Calculated properties

PrInTe$_2$ in R$\bar{3}$m / r2SCAN+rVV10 / V/N: 35.3 Å³ per atom
SmCr$_2$Si$_2$ in I4/mmm / r2SCAN / stiffness coefficient c$_{11}$: 158 GPa / stiffness coefficient c$_{12}$: 71.7 GPa / stiffness coefficient c$_{13}$: 56.4 GPa / stiffness coefficient c$_{33}$: 210 GPa / stiffness coefficient c$_{44}$: 90.7 GPa / stiffness coefficient c$_{66}$: 74.7 GPa
BaTb2Mn2O7 in C2/m / r2SCAN+U / density ρ: 7.38 g/cm^3
CuZnV2O7 in C2 / r2SCAN and HSE06 (remark: signs depend on the cell's orientation) / piezoelectric stress coefficient e$_{34}$: -0.14 C m⁻² / piezoelectric stress coefficient e$_{36}$: 0.00 C m⁻²